## monoclinic RbLiSO4 in P2_1/c
DFT-r2SCAN results
conduction-band effective mass: 0.59 m0

## hexagonal K3CoO3 in P6_3/m
r²SCAN+U results
conduction-band effective mass: 26.00 m0

## monoclinic NaLiSnO3 in C2/m
DFT-r2SCAN results
conduction-band effective mass: 0.40 m0

## cubic LiNbFeGe in F-43m
DFT-r2SCAN results
conduction-band effective mass: 0.41 m0